First-principles data

- Ni₃Au₃Pd₂ (space group C222, #21): GGA-PBEsol E_mix (ref. Ni₃Pd and Au₃Pd, both I4/mmm) 88.48 meV atom⁻¹, Poisson's ratio (Voigt–Reuss–Hill average) 0.401, isotropic aggregate VP 4.158 km s⁻¹, polycrystalline transverse sound velocity 1.688 km s⁻¹, elastic Debye temperature θD 235.9 K